Simulation summary

At the rVV10 level, C12H11Cl3CoN6 (No. 2) shows a volume of the unit cell (Z = 2) of 770.0 Å³ and a volume per atom of 11.67 Å³. At the r2SCAN+U level, Co2O3F (No. 63) shows a unit cell volume of 438.7 Å³ and a number of atoms in the cell of 48. According to DFT-r2SCAN, BeSO4 (No. 152) has a conventional cell volume (Z = 3) of 190.8 Å³. According to PET-MAD-S 1.6 (machine-learned potential), intermetallic V9Mo (No. 12) has a conventional cell volume (Z = 2) of 274.1 Å³ and a volume per atom of 13.71 Å³. At the DFT-PBEsol level, NaBaNb2O6 (P4/mmm) shows a volume of the conventional unit cell of 129.3 Å³, a number of formula units Z of 1 and a volume per atom of 12.93 Å³. According to r2SCAN+D3, In6S7 (indium sulfide) (No. 11) has a conventional cell volume of 595.1 Å³ and a number of atoms in the cell of 26. According to AM05, Ba3S2Te (No. 164) has a unit cell volume (Z = 1) of 212.0 Å³. According to PET-OMAD-S (machine-learned potential), HgSbAs (No. 160) has a unit cell volume (hexagonal axes, 9 atoms) of 237.4 Å³ and a volume per atom of 26.37 Å³. According to DFT-r2SCAN, NiSi2 (nickel silicide) (No. 140) has a unit cell volume (Z = 4) of 146.1 Å³. According to PET-OMAD-S (machine-learned potential), ScZrV2Sb2 (scandium zirconium vanadium antimonide) (No. 107) has a volume of the unit cell (Z = 2) of 224.8 Å³. At the DFT-HSE06 level, NaMgAlO3 (C2/m) shows a conventional cell volume (24 atoms) of 223.2 Å³. At the PET-OMAD-S (machine-learned potential) level, Ta5Sb4 (I4/m) shows a volume of the unit cell of 369.6 Å³ and a number of formula units Z of 2. At the DFT-PBE level, SrB6 (Pm-3m) shows a unit cell volume of 73.92 Å³ and a number of formula units Z of 1. According to DFT-r2SCAN, L12 TiCo3 has a cell volume of 46.16 Å³ and a number of atoms in the cell of 4. At the DFT-HSE06 level, Ti4CN2 (No. 119) shows a cell volume (Z = 2) of 151.4 Å³. At the PET-MAD-S 1.6+D3(BJ) (machine-learned potential) level, Fr2Au6Se3S (Cm) (remark: doubtful: it relaxed to a cell whose proportions differ from the given one's by over 8%) shows a unit-cell volume of 714.2 Å³ and a number of formula units Z of 2.